{"formula": "L12-ordered CoPt3", "xc": "r²SCAN", "ε2 at 0.5 eV excluding the intraband (Drude) term": 43, "ε2 at 0.75 eV excluding the intraband (Drude) term": 63, "ε2 at 1 eV excluding the intraband (Drude) term": 55, "ε2 at 1.25 eV excluding the intraband (Drude) term": 42, "ε2 at 1.5 eV excluding the intraband (Drude) term": 33, "ε2 at 2 eV excluding the intraband (Drude) term": 31}
{"formula": "Cu2Au4Zn", "sg": "I4/mmm, no. 139", "xc": "r²SCAN", "ε2 at 0.5 eV excluding the intraband (Drude) term": 51, "ε2 at 0.75 eV excluding the intraband (Drude) term": 51, "ε2 at 1 eV excluding the intraband (Drude) term": 34, "ε2 at 1.25 eV excluding the intraband (Drude) term": 18, "ε2 at 1.5 eV excluding the intraband (Drude) term": 12, "ε2 at 2 eV excluding the intraband (Drude) term": 8.5}
{"formula": "PrPd2As2", "sg": "I4/mmm, no. 139", "xc": "r²SCAN", "ε2 at 0.5 eV excluding the intraband (Drude) term": 35, "ε2 at 0.75 eV excluding the intraband (Drude) term": 32, "ε2 at 1 eV excluding the intraband (Drude) term": 32, "ε2 at 1.25 eV excluding the intraband (Drude) term": 25, "ε2 at 1.5 eV excluding the intraband (Drude) term": 19, "ε2 at 2 eV excluding the intraband (Drude) term": 13}
{"formula": "LaThN2", "sg": "R-3m, no. 166", "xc": "r²SCAN", "ε2 at 3 eV excluding the intraband (Drude) term": 2.5, "ε2 at 5 eV excluding the intraband (Drude) term": 5.4}
{"formula": "YNi3B2", "sg": "P6/mmm", "xc": "r²SCAN", "ε2 at 3 eV excluding the intraband (Drude) term": 9.2, "ε2 at 5 eV excluding the intraband (Drude) term": 8.5}
{"formula": "PdPt2Au9", "sg": "P4/mmm, no. 123", "xc": "r²SCAN", "ε2 at 3 eV excluding the intraband (Drude) term": 12, "ε2 at 5 eV excluding the intraband (Drude) term": 5.2}
{"formula": "SrGaSn", "sg": "P3m1, no. 156", "xc": "r²SCAN", "ε2 at 0.5 eV excluding the intraband (Drude) term": 0.18, "ε2 at 0.75 eV excluding the intraband (Drude) term": 3.6, "ε2 at 1 eV excluding the intraband (Drude) term": 8.3, "ε2 at 1.25 eV excluding the intraband (Drude) term": 7.9, "ε2 at 1.5 eV excluding the intraband (Drude) term": 11, "ε2 at 2 eV excluding the intraband (Drude) term": 20}
{"formula": "EuRhAl4Si2", "sg": "P4/mmm", "xc": "r²SCAN", "ε2 at 0.5 eV excluding the intraband (Drude) term": 50, "ε2 at 0.75 eV excluding the intraband (Drude) term": 36, "ε2 at 1 eV excluding the intraband (Drude) term": 29, "ε2 at 1.25 eV excluding the intraband (Drude) term": 26, "ε2 at 1.5 eV excluding the intraband (Drude) term": 24, "ε2 at 2 eV excluding the intraband (Drude) term": 21}
{"formula": "Sc6GaS5", "sg": "C2/m", "xc": "r²SCAN", "ε2 at 0.5 eV excluding the intraband (Drude) term": 25, "ε2 at 0.75 eV excluding the intraband (Drude) term": 8.9, "ε2 at 1 eV excluding the intraband (Drude) term": 6.3, "ε2 at 1.25 eV excluding the intraband (Drude) term": 7.9, "ε2 at 1.5 eV excluding the intraband (Drude) term": 12, "ε2 at 2 eV excluding the intraband (Drude) term": 12}
{"formula": "BaGaAl3", "sg": "I4mm, no. 107", "xc": "r²SCAN", "ε2 at 0.5 eV excluding the intraband (Drude) term": 28, "ε2 at 0.75 eV excluding the intraband (Drude) term": 29, "ε2 at 1 eV excluding the intraband (Drude) term": 23, "ε2 at 1.25 eV excluding the intraband (Drude) term": 21, "ε2 at 1.5 eV excluding the intraband (Drude) term": 23, "ε2 at 2 eV excluding the intraband (Drude) term": 32}
{"formula": "Ta2MnFeIr2Zn2", "sg": "P-4m2", "xc": "r²SCAN", "ε2 at 0.5 eV excluding the intraband (Drude) term": 45, "ε2 at 0.75 eV excluding the intraband (Drude) term": 42, "ε2 at 1 eV excluding the intraband (Drude) term": 33, "ε2 at 1.25 eV excluding the intraband (Drude) term": 20, "ε2 at 1.5 eV excluding the intraband (Drude) term": 22, "ε2 at 2 eV excluding the intraband (Drude) term": 19}
{"formula": "Pd4Si", "sg": "Cmmm, no. 65", "xc": "r²SCAN", "ε2 at 0.5 eV excluding the intraband (Drude) term": 74, "ε2 at 0.75 eV excluding the intraband (Drude) term": 25, "ε2 at 1 eV excluding the intraband (Drude) term": 22, "ε2 at 1.25 eV excluding the intraband (Drude) term": 23, "ε2 at 1.5 eV excluding the intraband (Drude) term": 21, "ε2 at 2 eV excluding the intraband (Drude) term": 15}